Ti4Al2CN [P-3m1]
functional: r2SCAN
shortest Ti–C bond length: 2.09 angstrom
shortest Ti–N bond length: 2.09 angstrom
shortest Ti–Al bond length: 2.84 angstrom

MgZrRhCu [F-43m, no. 216]
functional: r2SCAN
intraband plasma frequency: 5.18 eV
root-mean-square Fermi velocity: 4.87 ×10⁵ m/s
ρλ: 9.14 ×10⁻¹⁶ Ω m²

GdZnSn2 [P4/nmm]
functional: r2SCAN
shear modulus G: 38 GPa
modulus of elasticity in tension: 95 GPa

Ag2CdSnS4 [Pm, no. 6], +3% uniaxial deformation along [100]
functional: r2SCAN
longest S bond length in the first coordination shell: 2.744 angstrom
average Poisson strain: -1.113 %

Mg14SnSb [P-6m2, no. 187]
functional: r2SCAN
Sn 5s orbital occupancy per atom: 1.9
occupied Sn 5s band center relative to the Fermi level: -7.52 eV
Sn 5p orbital occupancy per atom: 4.1
occupied Sn 5p band center relative to the Fermi level: -2.97 eV
Sb 5s orbital occupancy per atom: 1.9
occupied Sb 5s band center relative to the Fermi level: -9.76 eV

Mg3BAsO3 [P63/mmc, no. 194]
functional: r2SCAN
minimum optical phonon frequency ω_min at the Γ point (imaginary modes negative): -255.8 cm-1
mean electronic dielectric constant ε_∞: 5.923
polarization-averaged long-wavelength refractive index: 2.434

Na2Cu3(SeO3)4·4H2O [P21/c, no. 14]
functional: r2SCAN
E_above_hull: 0.0 meV atom⁻¹
cohesion energy: 3.71 eV per atom
theoretical density: 3.69 g cm⁻³

GdPd3(221) surface [Pm-3m, no. 221]
functional: r2SCAN
workfunction: 3.93 eV

AgZnInSe3 [Cm, no. 8]
functional: r2SCAN+rVV10 and r2SCAN
remark: signs depend on the cell's orientation
piezoelectric modulus d31: -1.0 pC/N
piezoelectric modulus d32: 2.3 pC/N
piezoelectric modulus d33: -1.6 pC/N
piezoelectric modulus d35: -5.2 pC/N

LaAg3 [P63/mmc, no. 194]
functional: r2SCAN
⟨q_Bader⟩(La): 1.58 e
⟨q_Bader⟩(Ag): -0.53 e

argutite (germanium oxide), Li interstitial (Li_i)
functional: HSE06
(+1/0) charge transition level above the VBM: 3.71 eV
(+1/0) charge transition level below the CBM: 0.02 eV

amorphous Al2O3, interstitial C, mean over sites, Fermi level at the valence band's top, against graphite
functional: r2SCAN
remark: the same calculation in HSE06 failed its lab check; a learned potential made the glass
formation energy in charge state +3: 0.39 eV
formation energy in charge state +2: 0.03 eV
formation energy in charge state +1: 2.66 eV
formation energy in charge state 0: 4.81 eV
formation energy in charge state -1: 7.79 eV
formation energy in charge state -2: 11.23 eV